DFT results

MACE-MPA-0 (machine-learned potential) gives Pt$_{5}$Y (P6/mmm) a volume of the unit cell (Z = 1) of 110.5 Å³.